Simulation summary

Q: What does DFT-r2SCAN give for AgCu3Ga6O9 in P21/m (wavelength: 633, thickness: 10)?
A: The redness a* is 21, the yellowness b* is 27, the chroma C* is 34, the share of sunlight that a flat surface absorbs is 51 %, the transmittance of daylight through a film 10 nm thick is 82 % and the width of the hyperbolic range of photon energy is 0.52 eV.

Task: estimate the DFT-r2SCAN result for Ga1 Sr1 in No. 221 (wavelength: 633, thickness: 10).
Answer: redness a* 3, yellowness b* -2, chroma C* 3, share of sunlight that a flat surface absorbs 34 %, share of daylight that a film 10 nm thick passes 32 % and width of the hyperbolic range of photon energy 0.00 eV

Task: estimate the DFT-PBEsol result for Ca1 Dy1 S2 in No. 227 (wavelength: 555, thickness: 200).
Answer: redness a* 44, yellowness b* 3, chroma C* 44, share of sunlight that a flat surface absorbs 47 %, transmittance of daylight through a film 200 nm thick 13 % and width of the hyperbolic range of photon energy 0.00 eV

Task: estimate the DFT-PBEsol result for K4HgC16 in P-3m1 (wavelength: 633, thickness: 10).
Answer: redness a* 20, yellowness b* 55, chroma C* 59, share of sunlight that a flat surface absorbs 50 %, transmittance of daylight through a film 10 nm thick 91 % and width of the hyperbolic range of photon energy 0.40 eV

Task: estimate the DFT-r2SCAN result for Ca1 Nb1 O3 in No. 62 (wavelength: 633, thickness: 10).
Answer: redness a* 53, yellowness b* 27, chroma C* 59, share of sunlight that a flat surface absorbs 48 %, transmittance of daylight through a film 10 nm thick 96 % and width of the hyperbolic range of photon energy 0.00 eV

Task: estimate the DFT-PBEsol result for Hf4CN3 in I4/mmm (wavelength: 800, thickness: 10).
Answer: redness a* -6, yellowness b* 52, chroma C* 52, share of sunlight that a flat surface absorbs 23 %, transmittance of daylight through a film 10 nm thick 70 % and width of the hyperbolic range of photon energy 0.00 eV

Q: What does DFT-r2SCAN give for Cu8 Ge6 Li15 in No. 166 (wavelength: 633, thickness: 10)?
A: The redness a* is 0.00, the yellowness b* is 41, the chroma C* is 41, the share of sunlight that a flat surface absorbs is 34 %, the transmittance of daylight through a film 10 nm thick is 60 % and the width of the hyperbolic range of photon energy is 0.00 eV.